Calculated properties

r2SCAN meta-GGA predicts that V6WCo in Pm-3 has a 400–700 nm absorption cross section per volume of a sphere in water in the small-particle limit of 10 μm²/μm³ and a 700–1350 nm absorption cross section per volume of a sphere in water in the small-particle limit of 2.7 μm²/μm³.